With DFT (r2SCAN), we obtain for SrPdZn2 in R-3m an electronic DOS at the Fermi energy of 0.45 per eV per atom.
Calculations on In2NpO8Sc in Cmmm with DFT (r2SCAN) yield an energy offset between the first and second valence bands of 0.20 eV.
With r2SCAN+rVV10, we obtain for a (110)-oriented surface of Fe5O8 in C2/m (9.5 Å thick layer) an average DOS within approximately ±0.2 eV of the Fermi level of 0.222 states/eV per atom, a spin polarization around the Fermi energy of -99.96 % and a maximum local spin moment of 3.986 Bohr magnetons.
Calculations on Ba4AsBiO in I4mm with DFT (r2SCAN) yield a V/N of 35.8 Å³/atom.